First-principles data

scheelite-type GdVO4, at 600 K by DFT (r2SCAN) -> lattice thermal conductivity 3.3 W/(m K), isotopically pure lattice thermal conductivity 3.4 W/(m K), lattice thermal conductivity in 100 nm grains 2.8 W/(m K), lattice thermal diffusivity 1.1 mm²/s, isochoric heat capacity 3.11 MJ/(m³ K), heat capacity weighted anharmonic linewidth percent of frequency 3.5
MgMnHfSe4 (#74) by DFT (r2SCAN) -> mean electron mass 0.52 m_e
Ag2CdSiSe4 (#121) by DFT (r2SCAN) -> energy of formation -0.43 eV/atom
HgBeS2 (#122) by strained cells' levels (r2SCAN, without spin-orbit coupling) -> electrons' deformation potential 4.4 eV